DFT results

Ni3AlGe [P-1] by DFT-r2SCAN => volume 11.7 Å³ per atom
orthorhombic lutetium titanium fluoride LuTiF$_6$ [Immm] by DFT-HSE06 => computed band gap 3.12 eV
tetragonal rubidium cadmium indium chloride Rb$_2$Cd$_2$InCl$_7$ [I4/mmm] by r2SCAN+rVV10 => volume 29.1 Å³ per atom
BaBiZnF7 [P21/c] by DFT-HSE06 => computed least direct gap 6.78 eV, computed band gap with spin-orbit coupling 5.83 eV, computed least direct gap with spin-orbit coupling 5.83 eV